Simulation summary

Tl2VCl5Br [I4mm] was studied in hybrid DFT (HSE06) (remark: another spin order may be lower), where its total magnetic moment equals 1.00 μB/formula unit.
Within DFT (r2SCAN), hexagonal Sc₄InN₃ [P6₃/mmc, hexagonal] is found to have a total magnetic moment of 0.00 μB/formula unit.
Within hybrid DFT (HSE06), baddeleyite-type niobium oxynitride is found to have a total magnetic moment of 0.00 μB/formula unit.
cubic KMnFeF₆ [F-43m, cubic] was studied in r2SCAN+rVV10, where its total magnetic moment equals 0.00 μB/formula unit.
cubic TaCo₂ [Fd-3m, cubic] was studied in LDA (VWN), where its total magnetic moment equals 0.00 μB/formula unit.
orthorhombic Li₂MgBiH [Immm, orthorhombic] was studied in optB86b-vdW, where its total magnetic moment equals 0.00 μB/formula unit.
Within DFT (r2SCAN), monoclinic Y₃BiAl₂O₉ [P2₁/c, monoclinic] is found to have a total magnetic moment of 0.00 μB/formula unit.
Within r2SCAN+rVV10, trigonal Co₅Al₂Te₃ [P3m1, trigonal] (remark: the magnetic order is undecided) is found to have a total magnetic moment of 5.57 μB/formula unit.
Ag2BiSbS4 [Imma] was studied in r2SCAN+D4, where its total magnetic moment equals 0.00 μB/formula unit.
Na2Ti3Te2 [I4/mmm] was studied in r2SCAN+rVV10, where its total magnetic moment equals 0.00 μB/formula unit.
triclinic CoMn₂TaO₆ [P1, triclinic] was studied in DFT (r2SCAN), where its total magnetic moment equals 0.00 μB/formula unit.
monoclinic ZnSe₂O₄ [P2₁/c, monoclinic] was studied in r2SCAN+rVV10, where its total magnetic moment equals 0.00 μB/formula unit.
orthorhombic Fe₂Rh₅Al [Pbam, orthorhombic] was studied in DFT (r2SCAN), where its total magnetic moment equals 9.64 μB/formula unit.
cubic TaMn₄Cd [F-43m, cubic] was studied in hybrid DFT (HSE06) (remark: another spin order may be lower), where its total magnetic moment equals 12.95 μB/formula unit.
orthorhombic Li₄Mn₃O₈ [F222, orthorhombic] was studied in r2SCAN+U, where its total magnetic moment equals 9.0 μB/formula unit.
VSi4C4Sn [Cm] was studied in DFT (r2SCAN) (remark: another spin order may be lower), where its total magnetic moment equals 1.0 μB/formula unit.